Computed values

crystal	symmetry	case	method	remark	result	measured
YScF6	Fm-3m	-	r2SCAN	-	distance to the next valence band 0.00 eV	-
ZrMoP	P-62m	(11-20)-oriented surface, Mo termination above 2 Zr and, on the other side, 2 Mo termination above 3 P	r2SCAN	-	mean surface energy 2.51 J/m²; mean tensile surface stress averaged over directions 1.7 N/m	-
Li8SnGeO8	Amm2	-	G0W0+BSE	-	binding energy of the lowest direct exciton 1.052 eV; energy of the lowest bright exciton 5.040 eV; onset of strong absorption (10 per μm) 4.915 eV; reflectance at 589 nm 7.847 %; refractive index at 589 nm 1.778	-
K3LiTl2I6	C2/m	-	r2SCAN+rVV10	-	mean Bader charge (K) 0.82 e; mean Bader charge (Li) 0.93 e; mean Bader charge (Tl) 0.58 e; mean Bader charge (I) -0.76 e	-
TlAgMoCl6	P21	-	r2SCAN+U+rVV10	-	theoretical band gap 0.06 eV	-
C19H16O	Cc	-	r2SCAN+rVV10	-	mean Bader charge (C) 0.01 e; mean Bader charge (H) 0.06 e; mean Bader charge (O) -1.22 e	-
CaZrSeO6	P312	-	PBEsol	-	volume 12.8 Å³/atom	-
Sr3MoO6	P21/c	-	r2SCAN	-	bulk modulus 116 GPa	-
Re(0001) on Sr-ended SrZrO3(010) (orthorhombic perovskite structure)	-	-	r2SCAN+rVV10 with HSE06 band edges	-	electron barrier 1.68 eV	-
sulfur	P3221	at a pressure of 0.5 GPa	evGW0@r2SCAN	-	theoretical smallest direct gap 4.211 eV	-
Nb4N5(001)/BaHI(001) interface	-	-	r2SCAN+rVV10	-	shortest distance across 3.23 Å; interface dipole -0.01 eV	-
TiCrSi3C5	P3m1	-	HSEsol	-	shear modulus (Hill average) 100.6 GPa; Young's modulus (Hill average) 260.6 GPa; elastic constant C11 410.7 GPa; elastic constant C12 127.4 GPa; elastic constant C13 107.2 GPa; elastic constant C33 406.2 GPa	-
Ir2CuB	Cmcm	(041)-oriented surface	r2SCAN	-	surface energy 2.31 J/m2	-
Ta5Pt	C2/m	-	PET-MAD-S 1.6 (machine-learned potential)	-	energy of formation -0.25 eV/atom	-
LaRhIn	C2/m	-	r2SCAN	-	field gradient Vzz (La) 7.95 ×10²¹ V/m²; field gradient's asymmetry (La) 0.16; quadrupole coupling size (La) 39.6 MHz; highest NQR line (La) 8.46 MHz; field gradient Vzz (Rh) 20.8 ×10²¹ V/m²; field gradient's asymmetry (Rh) 0.46	-
Y2Nb2C3	C2/m	-	r2SCAN	-	mean interband ε2 from 800 to 2500 nm 21	-
ZrNiP2	P4/nmm	-	r2SCAN	-	highest mode slope 4.0 cm-1/GPa; highest mode Gruneisen parameter 1.79; least Gruneisen parameter of modes from 50 cm-1 1.14; bulk modulus 161 GPa	-
C13H14O3	P-1	-	r2SCAN+rVV10	-	theoretical band gap 3.10 eV	-
MgIn2GeO6	R3	-	r2SCAN	-	electrons per atom (filled shells, Ge 4p) 0.9; band centre from the valence band top (filled shells, Ge 4p) -4.01 eV; electrons per atom (filled shells, O 2p) 5.0; band centre from the valence band top (filled shells, O 2p) -2.05 eV	-
sodium telluride	Fm-3m	-	AM05	-	energy of formation -0.89 eV/atom	formation enthalpy -84 kcal/mol, or -1.21 eV/atom (298 K)
YRh2B2	I4/mmm	-	r2SCAN	-	shear modulus 98.8 GPa; Young's modulus 236 GPa; Poisson ratio 0.19; density 7.65 g/cm³; hydrostatic bulk modulus 115 GPa; universal anisotropy index 0.98	-
NH6PO4	I-42d	-	r2SCAN	-	distance to the next valence band 0.00 eV	-
Na3Li(CO3)2	C2/m	-	r2SCAN	-	hole mass (along b) 1.7 m_e; hole mass (at 5° from a) 3.5 m_e	-
I-42d CuGaSe2(101) on I-42d CuInSe2(101)	-	-	r2SCAN+rVV10 with dielectric-dependent hybrid r2SCAN band edges	not checked against measurements	valence offset (film less substrate) 0.05 eV; conduction offset (film less substrate) 0.59 eV	-
Cu3Ga	P63/mmc	-	r2SCAN	-	energy of formation -0.10 eV/atom	-
Sr2YCu2CoO7	Fmmm	-	r2SCAN+U	-	energy above hull 12 meV/atom; density 5.55 g/cm³	-
Hf2IrPd	Cmcm	-	r2SCAN	-	interband ε2 (0.5 eV) 50; interband ε2 (0.75 eV) 39; interband ε2 (1 eV) 34; interband ε2 (1.25 eV) 32; interband ε2 (1.5 eV) 23; interband ε2 (2 eV) 18	-
YSbS3	P21/m	Zr on Y's site	HSE06	-	transition level above valence band (+1/0) 1.36 eV; transition level below conduction band (+1/0) 0.02 eV	-
GaAl3Sb4	Pmn21	-	HSE06+D3	-	net moment 0.00 μB/atom	-
BiMoS	C2/m	-	r2SCAN+rVV10	-	elastic constant (C46) -5.0 GPa	-
thortveitite-type Mn2P2O7	C2/m	(010) surface, ending in Mn over 2 O, from the bulk band edges	HSE06	-	surface ionization energy 6.45 eV	-
Mo3SSe3	R-3	randomly mixed alloy	r2SCAN	-	volume 21.4 Å³/atom	-